DFT results

At the DFT (PBE) level, LaNiGe [P21/c] shows a total magnetic moment of 0.00 μB per formula unit.
At the PBE+U level, Cr3 Mg1 Ni4 O12 [No. 204] (remark: another spin order may be lower) shows a total magnetic moment per formula unit of 12.0 μB.
At the r2SCAN+rVV10 level, Cu1 S4 Sb1 Ti1 [No. 74] shows a total magnetic moment of 0.00 μB per formula unit.
According to r2SCAN+rVV10, Ag1 Br6 Ir1 Rb2 [No. 166] has a net moment per formula unit of 0.00 μB.